{"compound": "tetragonal WNi9Al2", "space_group": "#123", "method": "r²SCAN", "reflectance (450 nm) [%]": 60, "reflectance (550 nm) [%]": 62, "reflectance (633 nm) [%]": 64, "reflectance (650 nm) [%]": 64}
{"compound": "monoclinic Ba2Au2Sb", "space_group": "#12", "method": "r²SCAN+rVV10", "reflectance (450 nm) [%]": 41, "reflectance (550 nm) [%]": 40, "reflectance (633 nm) [%]": 39, "reflectance (650 nm) [%]": 40}
{"compound": "MgRu4Si3", "space_group": "P4/mmm", "method": "r²SCAN", "reflectance (450 nm) [%]": 41, "reflectance (550 nm) [%]": 34, "reflectance (633 nm) [%]": 26, "reflectance (650 nm) [%]": 24}
{"compound": "tetragonal MnPd6Al", "space_group": "#123", "method": "r²SCAN", "reflectance (450 nm) [%]": 63, "reflectance (550 nm) [%]": 60, "reflectance (633 nm) [%]": 57, "reflectance (650 nm) [%]": 57}
{"compound": "BaSrAu4", "space_group": "P6/mmm", "method": "r²SCAN", "reflectance (450 nm) [%]": 38, "reflectance (550 nm) [%]": 47, "reflectance (633 nm) [%]": 45, "reflectance (650 nm) [%]": 44}
{"compound": "tetragonal CaAu4Al4", "space_group": "#137", "method": "r²SCAN", "reflectance (450 nm) [%]": 59, "reflectance (550 nm) [%]": 65, "reflectance (633 nm) [%]": 66, "reflectance (650 nm) [%]": 66}
{"compound": "hexagonal Y3Pt2AgIn3", "space_group": "#189", "method": "r²SCAN", "reflectance (450 nm) [%]": 47, "reflectance (550 nm) [%]": 54, "reflectance (633 nm) [%]": 53, "reflectance (650 nm) [%]": 54}
{"compound": "AgRh5S8", "space_group": "F-43m", "method": "r²SCAN", "reflectance (450 nm) [%]": 42, "reflectance (550 nm) [%]": 43, "reflectance (633 nm) [%]": 42, "reflectance (650 nm) [%]": 42}
{"compound": "MgIn12Bi6", "space_group": "R-3m", "method": "r²SCAN+rVV10", "reflectance (450 nm) [%]": 75, "reflectance (550 nm) [%]": 77, "reflectance (633 nm) [%]": 79, "reflectance (650 nm) [%]": 79}
{"compound": "cubic FeRh2Zn", "space_group": "#225", "method": "r²SCAN", "reflectance (450 nm) [%]": 63, "reflectance (550 nm) [%]": 61, "reflectance (633 nm) [%]": 60, "reflectance (650 nm) [%]": 59}
{"compound": "Fe5Ir3", "space_group": "Cmmm", "method": "r²SCAN", "reflectance (450 nm) [%]": 52, "reflectance (550 nm) [%]": 51, "reflectance (633 nm) [%]": 53, "reflectance (650 nm) [%]": 53}
{"compound": "Mg3Ag4In2Ga2", "space_group": "P-3m1", "method": "r²SCAN", "reflectance (450 nm) [%]": 71, "reflectance (550 nm) [%]": 70, "reflectance (633 nm) [%]": 67, "reflectance (650 nm) [%]": 69}